AgPt9Sc2 (P4/mmm, no. 123) was studied in DFT-r2SCAN, where its field gradient Vzz (Sc) equals -0.32 ×10²¹ V/m², its field gradient's asymmetry (Sc) equals 0.00, its quadrupole coupling size (Sc) equals 1.71 MHz, its highest NQR line (Sc) equals 0.367 MHz, its field gradient Vzz (Ag) equals 1.75 ×10²¹ V/m² and its field gradient's asymmetry (Ag) equals 0.00.